First-principles data

When YNi₄Ge₂ (yttrium nickel germanide) (P4₂/mnm) is calculated with DFT (r2SCAN), the density is 7.99 g/cm³, the energy above competing phases is 28 meV/atom, the cohesive energy is 4.87 eV/atom and the states at Fermi level is 0.82 per eV per atom.